crystal	space group	system	theory	remark	result
PdPtAgZn	P4mm	-	r2SCAN	metallic, and in good metals electrons carry most of the heat	bulk modulus divided by modulus of rigidity 3.26; compressional wave velocity 4.17 km/s; transverse sound velocity 1.95 km/s; Debye sound velocity v$_D$ 2.19 km/s; Debye temperature θ$_D$ 264 K; minimum lattice thermal conductivity κ$_{min}$ 0.74 W/(m K)
Np$_2$AmO$_6$	P-3m1	-	r²SCAN+U	-	mean Bader basin volume V$_{Bader}$ of Np 15.4 Å³; mean Bader basin volume V$_{Bader}$ of Am 15.4 Å³; mean Bader basin volume V$_{Bader}$ of O 12.2 Å³
MgAl2Te4	I-42m	(001) surface, another cut	r²SCAN+rVV10	may be polar	surface energy σ 0.75 J/m2
Ti$_2$ZnO	Cmcm	-	r2SCAN	-	bulk elastic modulus 158 GPa